When NaRh2O4H (space group P-3m1) is calculated with r²SCAN, the volume of the conventional unit cell is 79.52 Å³, the number of formula units Z is 1 and the volume per atom is 9.940 Å³.